Simulation summary

Q: What does r2SCAN+rVV10 give for palladium dioxide (R-3m)?
A: The me* in the ab plane is 0.84 m₀ and the electron effective mass along c is 0.96 m₀.